Calculated properties

SevenNet-0 (machine-learned potential) run on potassium tetrafluoroindate (No. 140) (remark: doubtful) finished: unit cell volume (Z = 4) = 353.5 Å³, volume per atom = 14.73 Å³
r²SCAN+U run on MnBaRbO4 (No. 62) finished: unit cell volume = 479.1 Å³, number of formula units Z = 4
DFT (r2SCAN) run on Ga24RhCo11 (No. 139) finished: unit cell volume = 1067 Å³, number of formula units Z = 2
r²SCAN+rVV10 run on WNH3O3 (No. 1) finished: unit cell volume (Z = 1) = 77.92 Å³, volume per atom = 9.740 Å³
DFT (r2SCAN) run on TiWC (P21/c) finished: unit cell volume = 150.0 Å³, number of formula units Z = 4
DFT (r2SCAN) run on Ac3O4Br (No. 63) finished: unit cell volume = 742.1 Å³, number of formula units Z = 4
MACE-MPA-0 (machine-learned potential) run on Al5Cu (No. 123) finished: unit cell volume = 93.03 Å³, number of atoms in the cell = 6, volume per atom = 15.50 Å³
PET-MAD-S 1.6 (machine-learned potential) run on InPdMg5 (No. 123) finished: unit cell volume = 147.6 Å³, number of atoms in the cell = 7, volume per atom = 21.09 Å³
r²SCAN+rVV10 run on Na4HgP2 (R-3m) finished: unit cell volume (hexagonal axes, 21 atoms) = 539.7 Å³, volume per atom = 25.70 Å³
DFT (PBEsol) run on RhKCs2H6 (No. 225) finished: unit cell volume (Z = 4) = 668.2 Å³, volume per atom = 16.71 Å³
DFT (PBEsol) run on Ga6CuLa (No. 123) finished: unit cell volume (Z = 1) = 145.4 Å³
PET-MAD-S 1.6 (machine-learned potential) run on Hg3CdS3Te (No. 160) finished: unit cell volume (hexagonal axes) = 676.0 Å³, number of formula units Z = 3, volume per atom = 28.17 Å³
DFT (r2SCAN) run on rock salt calcium monoselenide (No. 225) finished: unit cell volume = 209.9 Å³, number of atoms in the cell = 8, volume per atom = 26.24 Å³
DFT (r2SCAN) run on AgCu2Pd (No. 65) finished: unit cell volume = 110.0 Å³, number of atoms in the cell = 8
DFT (PBEsol) run on Sc8Ge4TeSe3 (No. 166) finished: unit cell volume (hexagonal axes, 48 atoms) = 992.8 Å³
DFT (r2SCAN) run on CaSnO3 (R-3) finished: unit cell volume (hexagonal axes, Z = 6) = 404.1 Å³
r²SCAN+rVV10 run on W3HfSe5Te3 (No. 156) finished: unit cell volume = 282.9 Å³, number of atoms in the cell = 12
rev-vdW-DF2 run on Bi4S3Te3 (No. 8) finished: unit cell volume = 602.5 Å³, number of atoms in the cell = 20
DFT (r2SCAN) run on PdNiLaGe2 (No. 119) finished: unit cell volume (10 atoms) = 184.7 Å³, volume per atom = 18.47 Å³
PET-OMat-S+D3(BJ) (machine-learned potential) run on C7H3F2N (No. 11) finished: unit cell volume (26 atoms) = 307.4 Å³
DFT (r2SCAN) run on SrRh6Sn6 (Immm) finished: unit cell volume = 485.2 Å³, number of atoms in the cell = 26, volume per atom = 18.66 Å³
DFT (PBEsol) run on pyrite-type platinum diantimonide finished: unit cell volume = 269.7 Å³, number of atoms in the cell = 12
r²SCAN+rVV10 run on Zn2CdO3 (No. 44) finished: unit cell volume = 155.6 Å³, number of atoms in the cell = 12
DFT (r2SCAN) run on TiNb3N4 (Pm-3m) finished: unit cell volume (8 atoms) = 83.68 Å³